K2SiP2 (Ibam, No. 72) by r²SCAN+rVV10 (remark: without LO-TO splitting) => highest phonon wavenumber at q = 0 (without LO–TO splitting) 489 cm^-1